## La4Mg5Ge6 in Cmc21
r2SCAN meta-GGA results
energy above hull (E$_{hull}$): 0.0 meV/atom
cohesive energy per atom: 3.92 eV/atom
total density of states (TDOS) at E$_{F}$: 0.08 per eV per atom
band value of the electronic specific heat coefficient: 3.0 mJ/(mol K²)
density: 4.99 g/cm³

## CFe$_{2}$Pr$_{2}$Si$_{2}$ in C2/m
r2SCAN meta-GGA results
energy above hull (E$_{hull}$): 0.0 meV/atom
total density of states (TDOS) at E$_{F}$: 0.28 per eV per atom
band value of the electronic specific heat coefficient: 4.69 mJ/(mol K²)
density: 6.23 g/cm³
net magnetic moment excluding 4f moments: 0.00 μB per formula unit

## CuNiScY in Amm2
r2SCAN meta-GGA results
energy above hull (E$_{hull}$): 56 meV/atom
cohesive energy per atom: 4.47 eV/atom
total density of states (TDOS) at E$_{F}$: 0.63 per eV per atom
band value of the electronic specific heat coefficient: 5.96 mJ/(mol K²)
density: 5.64 g/cm³

## La2Ni3Cu in Fmmm
r2SCAN meta-GGA results
energy above hull (E$_{hull}$): 21 meV/atom
cohesive energy per atom: 4.52 eV/atom
total density of states (TDOS) at E$_{F}$: 0.51 per eV per atom
band value of the electronic specific heat coefficient: 7.20 mJ/(mol K²)
density: 7.35 g/cm³

## Ca$_{3}$NPt in Pnma
r2SCAN meta-GGA results
energy above hull (E$_{hull}$): 37 meV/atom
cohesive energy per atom: 4.24 eV/atom
total density of states (TDOS) at E$_{F}$: 0.52 per eV per atom
band value of the electronic specific heat coefficient: 6.20 mJ/(mol K²)
density: 5.15 g/cm³
formation enthalpy with spin-orbit coupling: -0.867 eV/atom

## BMg in R$\bar{3}$m
r2SCAN+rVV10 results
energy above hull (E$_{hull}$): 14 meV/atom
cohesive energy per atom: 4.18 eV/atom
total density of states (TDOS) at E$_{F}$: 0.23 per eV per atom
band value of the electronic specific heat coefficient: 1.06 mJ/(mol K²)
density: 2.32 g/cm³

## AlCScZr$_{2}$ in P4/mmm
r2SCAN meta-GGA results
energy above hull (E$_{hull}$): 41 meV/atom
cohesive energy per atom: 5.97 eV/atom
total density of states (TDOS) at E$_{F}$: 0.43 per eV per atom
band value of the electronic specific heat coefficient: 5.00 mJ/(mol K²)
density: 4.84 g/cm³

## CoSc$_{2}$Sn$_{2}$ in Ibam
r2SCAN meta-GGA results
energy above hull (E$_{hull}$): 90 meV/atom
cohesive energy per atom: 4.33 eV/atom
total density of states (TDOS) at E$_{F}$: 0.48 per eV per atom
band value of the electronic specific heat coefficient: 5.60 mJ/(mol K²)
density: 6.05 g/cm³
formation enthalpy with spin-orbit coupling: -0.474 eV/atom